tetragonal Ti5VMn4 intermetallic (P4/mmm) by DFT (r2SCAN) -> unscreened Drude ħω_p 4.02 eV, lowest unscreened intraband plasma energy over electric-field directions 2.50 eV, lowest-energy plasmon 17.31 eV, opaque-surface solar absorptance α_sol 44 %, visible light transmittance of a 10 nm film 29 %, energy width ΔE of the hyperbolic window 0.00 eV
monoclinic Y4AuTe2Se (P2/m) by r²SCAN+rVV10 -> unscreened Drude ħω_p 2.68 eV, lowest unscreened intraband plasma energy over electric-field directions 2.23 eV, lowest-energy plasmon 14.90 eV, opaque-surface solar absorptance α_sol 58 %, visible light transmittance of a 10 nm film 51 %, energy width ΔE of the hyperbolic window 0.00 eV